Calculated properties

## C6H18MnN4Se3Sn (P-1), (001) face, terminated by H over 2 H
r2SCAN+rVV10 results
shift of the outer H atoms toward the vacuum, relative to the slab midplane: 0.01 Å